formula; symmetry; theory; remark; result
CaZnO2; No. 166; r2SCAN; -; magnetic moment 0.00 μB/formula unit
Fe2NiGa; F-43m; PBEsol+SOC; -; net magnetic moment 4.81 μB/formula unit
NiPdAl4O8; No. 216; revPBE; -; total spin moment 0.12 μB/formula unit
K3Na2Mn3F12; Pmm2; r2SCAN+U; -; net moment per formula unit 5.23 μB
(NH4)8Ti(TeBr6)3Br6; No. 221; HSE06+D3; -; magnetic moment per formula unit 0.00 μB
MnCr2O4; Fd-3m; r2SCAN+rVV10; -; net moment 2.00 μB/formula unit
MnFe3Ni3Co; No. 25; r2SCAN; another spin order may be lower; magnetic moment 16.17 μB per formula unit
Cu(OH)F; No. 19; r2SCAN; -; M_tot per f.u. 0.00 Bohr magnetons
Fe7Rh4Ni3; Pm; RPBE; another spin order may be lower; net magnetic moment 21.10 μB/formula unit
KNi2CoO4; No. 65; r2SCAN+U+rVV10; -; magnetic moment per formula unit 0.00 μB
Ta3VP4; No. 194; r2SCAN; -; net magnetic moment 0.00 μB/formula unit
NaCa2CoN3; No. 63; r2SCAN; -; magnetic moment 0.00 μB/formula unit
AlNi3Pt4; No. 139; HSE06; -; net magnetic moment 4.32 μB/formula unit
Li15Lu16AuO32; No. 1; HSE06; -; total spin moment 0.00 μB per formula unit
Zn(HCO2)2; No. 44; r2SCAN; -; total spin moment 0.00 μB/formula unit
Pb2MnZnO2SeS; No. 156; vdW-DF-cx; another spin order may be lower; magnetic moment 5.00 μB/formula unit
Ba2CuO3; No. 71; r2SCAN+U; -; magnetic moment per formula unit 0.00 μB
PrFeCo4; No. 187; r2SCAN; 4f moments left out; total magnetic moment 9.08 μB per formula unit
La8Ni4Ga4I3; P-6m2; r2SCAN; -; total magnetic moment 0.00 μB per formula unit
Li4Mg; No. 166; r2SCAN; -; net magnetic moment 0.00 μB/formula unit
Y5Ga2Bi2; No. 64; r2SCAN; the magnetic order is undecided; total magnetic moment 0.98 μB per formula unit
TiTcN2; No. 59; r2SCAN; -; total spin moment 0.00 μB per formula unit
Ru3GaGe2; No. 65; r2SCAN; -; net magnetic moment 0.00 μB/formula unit
Pa2Pd2Sn; No. 127; r2SCAN; -; total spin moment per formula unit 0.00 μB